r2SCAN + spin-orbit coupling run on AgCdGaTe3 (space group Cm), conduction-band electrons (remark: The undoped crystal's own electrons and holes change the coefficient by 10 μV/K or more up to 10¹⁸ per cm³ at 600 K and up to 10¹⁹ at 900 K, and the second set's often at heavier doping and lower temperature too. Those values hang on the gap, and on giving electrons and holes the same relaxation time. r2SCAN usually makes a gap too narrow. HSE06 gives these bands a gap of 0.61 eV) finished: Seebeck coefficient at 600 K and a carrier concentration of 1e+18 cm⁻³ = -198 uV/K, Seebeck coefficient at 600 K and a carrier concentration of 1e+19 cm⁻³ = -174 uV/K, Seebeck coefficient at 600 K and a carrier concentration of 1e+20 cm⁻³ = -123 uV/K
r2SCAN+rVV10 run on F-43m Li2AgSb(110) on Pnma GeSe(100) finished: separation work = 0.59 J m⁻², shortest interfacial contact distance = 2.53 Å, dipole potential step across the interface = 0.17 eV
r2SCAN+rVV10 run on Cr2TaS6 (space group C2/m) finished: calculated E_g (monolayer) = 0.00 eV
DFT-r2SCAN run on PtAuBi (space group F-43m) finished: wavelength of the reflectance dip = 610 nm, dip reflectivity R_dip = 50 %
PBEsol+DMFT run on IrPdNi2Si2 (space group P4mm), neutral antisite palladium on the iridium sublattice (Pd_{Ir}), 24-atom cell finished: max. long-lived d moment (PM state) = 0.045 Bohr magnetons, instantaneous d-shell moment (maximum over sites) = 0.953 Bohr magnetons
DFT-r2SCAN run on IrPdZnIn (space group F-43m) finished: plasma frequency = 6.28 eV, root mean square (RMS) electron velocity on the Fermi surface = 7.50 ×10⁵ m/s, ρ_0λ product = 10.6 ×10⁻¹⁶ Ω m²
r2SCAN with HSE06 band edges run on YCoO3 (space group Pnma), Y vacancy (remark: further charges may be stable) finished: unpaired electron count at charge +1 = 2, unpaired electron count at charge 0 = 1, unpaired electron count at charge -1 = 2, unpaired electron count at charge -2 = 1, unpaired electron count at charge -3 = 0.00
DFT-r2SCAN run on Sc2FeSnSi (space group C2/m) finished: size of the spin moment per iron atom with spin-orbit interaction included = 2.17 Bohr magnetons
r2SCAN+rVV10 and r2SCAN run on BiO(NO3) (space group Aem2) finished: electron Fröhlich parameter α_e = 3.29, electron polaron stabilization energy = 163 meV, conduction-band polaron mass = 2.1 m_0, mean energy of the longitudinal polar phonons = 48 meV
r2SCAN+rVV10 run on CaGa2Te4 (space group I-4) finished: formation energy = -0.75 eV/atom
DFT-r2SCAN run on RbCaCl3 (space group P4/mbm) finished: formation energy = -2.56 eV/atom
r2SCAN+rVV10 run on Ba2TiTe4 (space group P21/m) finished: effective mass of holes in the b direction = 0.31 m_0, effective mass of holes at an angle of 19° to [10−1] = 1.5 m_0, effective mass of holes at an angle of 3° to [101] = 6.5 m_0
DFT-HSE06 run on amorphous Ge37S63 (remark: a learned potential made the glass) finished: calculated band gap excluding tail states = 2.773 eV
r2SCAN with HSE06 band edges run on In6WO12 (space group R-3), nitrogen replacing oxygen (N_{O}), site 18f at 0.02 0.18 0.88, in the growth that favours it most finished: formation energy E_f of the defect with charge +3 for a Fermi level at the top of the valence band = -2.08 eV, formation energy E_f of the defect with charge +2 for a Fermi level at the top of the valence band = -0.65 eV, formation energy E_f of the defect with charge 0 for a Fermi level at the top of the valence band = 3.46 eV, formation energy E_f of the defect with charge -1 for a Fermi level at the top of the valence band = 5.19 eV
r2SCAN+rVV10 run on fcc aluminum(100)/orthorhombic Ta5B6(010) interface finished: shortest interfacial contact distance = 2.08 Å
r2SCAN+rVV10 run on Sn3As (space group Pmm2) finished: Im ε_inter at ħω = 3 eV = 12, Im ε_inter at ħω = 5 eV = 6.1